DFT results

| compound | space group | theory | remark | result |
|---|---|---|---|---|
| BiAg2In | Pmmn, orthorhombic | SevenNet-0 (machine-learned potential) | doubtful: it relaxed to a cell whose proportions differ from the given one's by over 8% | volume of the unit cell (Z = 2) 199.3 Å³; volume per atom 24.91 Å³ |
| Au2Zn3Sn2 | P63/mmc | DFT (r2SCAN) | - | volume of the unit cell 276.6 Å³; number of atoms in the cell 14 |
| Nd2PrTl3Se6 | C2/m, monoclinic | r2SCAN+rVV10 | - | volume of the unit cell (Z = 2) 732.7 Å³ |
| ThO | Fm-3m, cubic | r2SCAN+rVV10 | - | volume of the unit cell (Z = 4) 130.1 Å³ |
| MoZr2B6 | P6/mmm, hexagonal | DFT (r2SCAN) | - | volume of the unit cell 87.66 Å³; number of atoms in the cell 9; volume per atom 9.740 Å³ |
| In4P3N | Cm | DFT (r2SCAN) | - | volume of the unit cell (Z = 2) 366.8 Å³ |
| In4AgCu3Hf4Mg4 | P-43m, cubic | DFT (PBEsol) | - | volume of the unit cell 298.3 Å³; number of atoms in the cell 16 |
| Hf2O | Pnnm, orthorhombic | DFT (r2SCAN) | - | volume of the unit cell 91.44 Å³; number of atoms in the cell 6 |
| Bi4PbHg3Li2 | P4mm, tetragonal | r2SCAN+rVV10 | - | volume of the unit cell (10 atoms) 263.2 Å³; volume per atom 26.32 Å³ |
| KVO3 | Pbcm | DFT (r2SCAN) | - | volume of the unit cell 313.0 Å³; number of atoms in the cell 20 |
| Hf3N4 | Pnma, orthorhombic | DFT (r2SCAN) | - | volume of the unit cell 338.7 Å³; number of atoms in the cell 28 |
| Sn2Mg2Sr | I4/mmm, tetragonal | optB86b-vdW | - | volume of the unit cell 287.7 Å³; number of formula units Z 2 |
| La2Ir4GeSn3 | P-4m2, tetragonal | DFT (r2SCAN) | - | volume of the unit cell 212.6 Å³; number of formula units Z 1 |
| IrMo2 | I4/mmm, tetragonal | DFT (r2SCAN) | - | volume of the unit cell (Z = 2) 91.20 Å³ |
| RuSi2 | Fm-3m, cubic | DFT (PBEsol) | - | volume of the unit cell (Z = 4) 178.3 Å³; volume per atom 14.86 Å³ |
| ZnCN2 | R-3m, rhombohedral | rev-vdW-DF2 | - | volume of the unit cell (hexagonal axes, 12 atoms) 128.8 Å³ |
| Na6CuS4 | P63mc | PET-OMat-S (machine-learned potential) | - | volume of the unit cell 471.4 Å³; number of formula units Z 2 |
| Ru4Nb3Ta | Cmmm, orthorhombic | DFT (PBE) | - | volume of the unit cell 255.1 Å³; number of formula units Z 2; volume per atom 15.94 Å³ |
| TaAlO4 | P-4m2, tetragonal | DFT (PBE) | - | volume of the unit cell 59.90 Å³; number of formula units Z 1 |
| Cu3Co2Pt | P-6m2, hexagonal | DFT (r2SCAN) | - | volume of the unit cell (Z = 1) 73.66 Å³ |
| CrMnKF6 | F-43m, cubic | DFT (PBE) | - | volume of the unit cell 532.1 Å³; number of atoms in the cell 36; volume per atom 14.78 Å³ |
| ZnSn2PbTe4 | P2/m, monoclinic | DFT (r2SCAN) | - | volume of the unit cell (Z = 1) 245.8 Å³ |
| GaPSiS | P3m1, trigonal | r2SCAN+D3(BJ) | - | volume of the unit cell (Z = 1) 84.13 Å³ |
| Zr2LaRbO6 | P4/mmm, tetragonal | RPBE | - | volume of the unit cell (Z = 1) 148.2 Å³ |
| La13Nd6O28 | P-3m1 | DFT (r2SCAN) | - | volume of the unit cell (47 atoms) 761.4 Å³ |
| VBrCl | Pbcm, orthorhombic | r2SCAN+U+rVV10 | - | volume of the unit cell 282.5 Å³; number of formula units Z 4 |
| TiSc3N4 | Cmmm, orthorhombic | MACE-MPA-0 (machine-learned potential) | - | volume of the unit cell 174.7 Å³; number of atoms in the cell 16 |
| SnSiGe2 | Pmm2, orthorhombic | GFN1-xTB (tight binding) | - | volume of the unit cell 102.2 Å³; number of formula units Z 1 |
| PtYGe | Imm2, orthorhombic | DFT (r2SCAN) | - | volume of the unit cell (12 atoms) 234.1 Å³ |
| CoNbTa | Fmmm, orthorhombic | SevenNet-l3i5 (machine-learned potential) | - | volume of the unit cell 376.8 Å³; number of formula units Z 8 |
| Au3Mg9Y | C2/m, monoclinic | DFT (r2SCAN) | - | volume of the unit cell (26 atoms) 534.6 Å³; volume per atom 20.56 Å³ |
| AlInCu2SeS3 | P1, triclinic | hybrid DFT (HSE06) | - | volume of the unit cell 166.8 Å³; number of formula units Z 1 |